Computed values

amorphous germanium-antimony-sulfur (41 at.% Ge, 27 at.% Sb and 32 at.% S)
functional: r²SCAN with HSE06's shift
remark: a learned potential made the glass
index of refraction (n) for 1550 nm light: 4.562

amorphous germanium-arsenic-selenium-sulfur (19 at.% Ge, 17 at.% As, 31 at.% Se and 33 at.% S)
functional: r²SCAN with HSE06's shift
remark: a learned potential made the glass
index of refraction (n) for 1550 nm light: 2.383